First-principles data

r2SCANh predicts that 2H-GaS has a Debye temperature (Θ_D) of 250 K. When it is measured, the Debye temperature is 215 K (hexagonal).

PBE0 gives trirutile CoSb₂O₆ a Debye temperature (Θ_D) of 586 K.

HSE predicts that GaTlTe₂ (space group I4/mcm) has a Debye temperature (Θ_D) of 144 K. When GaTlTe2 (I4/mcm) is measured, the Debye temperature is 155 K (TlSe type).